First-principles data

compound	space group	system	functional	remark	result
MoO<sub>2</sub>Cl<sub>2</sub>·H<sub>2</sub>O	Pmn2<sub>1</sub>, orthorhombic	-	r2SCAN+rVV10	-	average Bader charge of Mo 2.64 e; average Bader charge of O -0.97 e; average Bader charge of H 0.63 e; average Bader charge of Cl -0.50 e
MoGeO2	C2/m	-3% biaxial strain in the (010) plane	r²SCAN	-	longest Mo–neighbour distance in the first coordination sphere 2.092 angstrom; out-of-plane strain normal to (010) 1.788 %
Sb<sub>2</sub>Te<sub>5</sub>	Fdd2, orthorhombic	-	optPBE-vdW	doubtful: it relaxed to a cell whose proportions differ from the given one's by over 8%	harmonic mean of the directional hole effective masses 0.591 m₀
AuVNb	P-1, triclinic	-	r²SCAN	-	formation enthalpy -0.1 eV atom⁻¹